| Formula | Space group | Method | Remark | Result |
|---|---|---|---|---|
| Ce1 Pd2 Sb2 Sr1 | P3̄m1, trigonal | r2SCAN+rVV10 | - | unit cell volume 153.2 Å³; number of atoms in the cell 6 |
| Ac1 Ga1 Ge1 | P3̄m1, trigonal | r²SCAN | - | volume of the conventional unit cell 155.2 Å³; number of formula units Z 2 |
| C₁₀H₄F₂O₂Te | Pnma, orthorhombic | r2SCAN+D3(BJ) | - | cell volume V 923.7 Å³; number of atoms in the cell 76 |
| As4 C1 Zr4 | I4/mmm, tetragonal | PBE | - | conventional cell volume 480.8 Å³; number of formula units Z 2 |
| Cd1 Hg2 Mn1 S4 | Cm, monoclinic | r²SCAN | not the ground state | volume of the conventional unit cell (16 atoms) 396.0 Å³ |
| Cu3Al | Immm | PBEsol | - | cell volume V (8 atoms) 95.91 Å³ |
| Ba2Al2GeO3 | R32 | r²SCAN | - | conventional cell volume (hexagonal axes) 485.3 Å³; number of atoms in the cell 24; volume per atom 20.22 Å³ |
| Au1 V1 | P2₁/m, monoclinic | PBEsol | - | unit cell volume 60.48 Å³; number of atoms in the cell 4 |
| Zr2HfC3 | Immm | MS-B86bl | - | unit cell volume (12 atoms) 154.2 Å³ |
| RuFe2ZnC | P4/mmm | r²SCAN | - | unit-cell volume 58.55 Å³; number of atoms in the cell 5 |
| Bi3 Mg2 Ni3 V1 | Cc, monoclinic | r²SCAN | - | cell volume (Z = 4) 687.6 Å³; volume per atom 19.10 Å³ |
| Co2 O6 Te1 | P3̄1m, trigonal | r²SCAN | - | unit cell volume (9 atoms) 83.70 Å³ |
| SnS2 | Fd-3m | PBE | - | unit cell volume 1176 Å³; number of formula units Z 16; volume per atom 24.51 Å³ |
| Au2ZnGeS4 | I-42m | PBE | - | conventional cell volume 357.8 Å³; number of formula units Z 2 |
| WTaRuNi | Pmmm | optPBE-vdW | - | unit cell volume 59.06 Å³; number of atoms in the cell 4 |
| Al2 La2 Mg1 S7 | P4̄2₁m, tetragonal | r²SCAN | - | unit cell volume (24 atoms) 589.2 Å³ |